Calculations on β-vanadium(V) oxide with r2SCAN with spin–orbit coupling yield an intrinsic thermopower at 900 K of -708 μV/K.
With DFT-HSE06, we obtain for Rb₆Cu₂O₅ (#8) a computed band-gap energy of 2.75 eV.
With DFT-HSE06, we obtain for ZnHgSSe (#156) (-4.5% biaxial strain in the (10-10) plane, other dimensions held) a computed band-gap energy of 1.43 eV.
Calculations on substitutional aluminum on the zirconium site in Pb₂ZrTiO₆ (PZT 50/50) (#99) with r2SCAN with HSE06 band edges yield an emission linewidth at room temperature for electron capture by the 0 charge state of 0.58 eV.
With r2SCAN with spin–orbit coupling, we obtain for conduction-band electrons in SrB₂O₄ (strontium metaborate) (#14) an absolute Seebeck coefficient S(T = 600 K) at doping level N = 1e+18 cm⁻³ of -666 μV/K, an absolute Seebeck coefficient S(T = 600 K) at doping level N = 1e+19 cm⁻³ of -469 μV/K, an absolute Seebeck coefficient S(T = 600 K) at doping level N = 1e+20 cm⁻³ of -280 μV/K and an absolute Seebeck coefficient S(T = 600 K) at doping level N = 1e+21 cm⁻³ of -119 μV/K.
Calculations on NiAs₂S₄ (#14) with r2SCAN+rVV10 yield a formation energy from the elements of -0.22 eV per atom.
With DFT-r2SCAN, we obtain for Y₃MgPt₈ (#160) a DOS at EF with SOC of 0.46 per eV per atom and an E_coh with spin-orbit coupling of 5.65 eV per atom.
Calculations on RbCrPuO₆ (#4) with DFT-r2SCAN yield a total magnetic moment per atom of 0.00 μ_B/atom.
Calculations on Fe2RuGa (P4/mmm) with DFT-r2SCAN yield an ε′(633 nm) of -4.0 and an imaginary part of the dielectric constant at a wavelength of 633 nm of 26.
Calculations on YRh deposited on diamond(111) with r2SCAN with HSE06 band edges (remark: this method failed its lab check) yield a φBn of 4.69 eV and a φBp of 0.60 eV.
Calculations on DyCuAl (#189) with DFT-r2SCAN yield an electronic density of states at the Fermi level N(EF) of 0.60 per eV per atom.
With DFT-r2SCAN, we obtain for Cr2RhIr (Cmmm) an unscreened plasma energy of the conduction electrons of 5.21 eV, a minimum principal-axis bare plasma energy ħω_p,min of 5.02 eV, a ħω of the lowest plasmon of 11.20 eV, a −Re(ε)/Im(ε) at a wavelength of 633 nm of 0.29, a solar absorptivity of the opaque material of 33 % and a daylight transmittance of a 10 nm film of 17 %.
Calculations on Ba3LaFe2O9 (P-3m1) with r2SCAN+U (remark: metallic, and in good metals electrons carry most of the heat) yield a Pugh's ductility index (B/G) of 1.88, a longitudinal sound velocity of 5.61 km/s, a transverse acoustic velocity of 3.13 km/s, an average speed of sound of 3.49 km/s, a Debye temperature θD of 429 K and a κ_min of 1.1 W/m·K.
Calculations on Ir₂PbGe (#187) with rev-vdW-DF2 yield a frequency of the highest optical mode at Γ in the computed cell of 208.7 cm-1 and a ΔE_mix vs. P63/mmc IrPb and P63/mmc IrGe of 67.45 meV atom⁻¹.
With DFT-r2SCAN, we obtain for Fe₃Ni₃Ga₂ (#47) a K0 of 178 GPa.
With r2SCAN with spin–orbit coupling, we obtain for Tl2PbZrSe4 (C2/c) (remark: The undoped crystal's own electrons and holes change the coefficient by 10 μV/K or more up to 10¹⁸ per cm³ at 900 K, and the second set's often at heavier doping and lower temperature too. Those values hang on the gap, and on giving electrons and holes the same relaxation time. r2SCAN usually makes a gap too narrow. HSE06 gives these bands a gap of 0.82 eV) an undoped electrical conductivity over relaxation time along the third principal axis at room temperature of 3e-06 ×10¹⁸ per Ω m s, an undoped electrical conductivity over relaxation time along the third principal axis at 600 K of 0.0040 ×10¹⁸ per Ω m s and an undoped electrical conductivity over relaxation time along the third principal axis at 900 K of 0.059 ×10¹⁸ per Ω m s.
Calculations on CoPtAl(111) (#63) with DFT-r2SCAN (remark: perhaps lowered by a distortion) yield an E_surf of 1.88 J/m^2.
With DFT-HSE06, we obtain for PdGe2 (Cmce) (+1.5% uniaxial strain along [001]) a computed band-gap energy of 0.00 eV.
Calculations on purple bronze TlMo₆O₁₇ with r2SCAN+U yield a K0 of 65 GPa.
Calculations on Hf₂TaC₂ (#166) with r2SCAN-L yield a DOS near EF (about ±0.2 eV) of 0.687 states/eV per atom.
With r2SCAN+rVV10 with HSE06 band edges, we obtain for interstitial S in HfSnS3 (Pnma) (in the growth that favours it most) (remark: further charges may be stable) a defect formation enthalpy with the Fermi energy at midgap of 1.89 eV.
With MGGAC, we obtain for CuIn₄AlSe₈ (#111) a CBM effective mass of 0.20 m₀.
With r2SCAN with spin–orbit coupling, we obtain for holes in Na₂CdCl₄ (#55) an absolute Seebeck coefficient S(T = 300 K) at doping level N = 1e+18 cm⁻³ of 746 μV/K, an absolute Seebeck coefficient S(T = 300 K) at doping level N = 1e+19 cm⁻³ of 548 μV/K, an absolute Seebeck coefficient S(T = 300 K) at doping level N = 1e+20 cm⁻³ of 352 μV/K and an absolute Seebeck coefficient S(T = 300 K) at doping level N = 1e+21 cm⁻³ of 168 μV/K.
Calculations on Hf₃O (#167) with DFT-r2SCAN yield an elastic shear modulus of 84.6 GPa, an E of 215 GPa, a Poisson's coefficient ν of 0.27, a density ρ of 13.4 g/cm^3, an incompressibility K of 158 GPa and a universal anisotropy index (5G_V/GR + KV/KR − 6) of 0.22.
Calculations on Ti₄C₂SbS (#187) with DFT-r2SCAN yield a V/N of 13.7 Å^3/atom.
Calculations on KMg₂Cd₂As₃(112̄0) (#166) (11.0 Å film) with HISS yield a computed band-gap energy of 1.50 eV.
With DFT-PBEsol, we obtain for Mg₂NiAg(110) (#123) (6.5 Å film) an E_surf of 1.16 J/m^2.
With r2SCAN+U, we obtain for InMoO₄ (#65) a K0 of 209 GPa.
With DFT-r2SCAN, we obtain for Y₆C₃Se₂ (#12) an unscreened plasma frequency of 2.12 eV, a √⟨v_F²⟩ of 3.21 ×10⁵ m/s, a λ × ρ0 of 39.2 ×10⁻¹⁶ Ω m², a minimum plasma frequency of 1.84 eV, a maximum plasma energy ħω_p of 2.40 eV and a resistivity scaling figure of merit ρλ for the best axis of 31.3 ×10⁻¹⁶ Ω m².
Calculations on Ca₆AgIn₃ (#11) with DFT-r2SCAN yield a shortest Ca–Ag bond length of 3.08 Å, a shortest Ca–In bond length of 3.18 Å and a minimum In–In interatomic distance of 3.29 Å.
With PET-OMat-S (machine-learned potential), we obtain for AuCuAgS₂ (#59) (2 + 2 superlattice) a V/N of 19.4 Å^3/atom.
With r2SCAN+rVV10, we obtain for C7H9FN2O2 (P-1) an energy separation between the two highest valence bands of 0.00 eV.